Simulation summary

When Ca2ScSbO6 in C2/m, #12 is calculated with r2SCAN (remark: has imaginary modes), the most imaginary phonon frequency is -125 cm-1, the highest phonon frequency is 784 cm-1 and the highest longitudinal phonon frequency at gamma is 784 cm-1.